Computed values

Q: What does DFT-HSE06 give for orthorhombic NaAc(CO3)2 (space group Pmc21, No. 26)?
A: The calculated lowest direct bandgap is 6.77 eV, the calculated band-gap energy (incl. SOC) is 6.71 eV and the calculated direct band gap with SOC is 6.77 eV.

Q: What does DFT (LDA) give for orthorhombic chromium(II) chloride (space group Pnnm, No. 58) (remark: in its own antiferromagnetic order)?
A: The magnetic moment per atom is 0.00 Bohr magnetons per atom.

Q: What does DFT-r2SCAN give for a hexagonal ZnTi3N2(0001) slab (space group P63/mmc, No. 194) (top layer Zn, then Ti)?
A: The work function Φ is 4.35 eV.

Q: What does r2SCAN+rVV10 with HSE06 band edges give for As on Ge's site in chalcopyrite CdGeAs2 (space group I-42d) (in the growth that favours it most)?
A: The defect formation energy at mid-gap is 0.71 eV.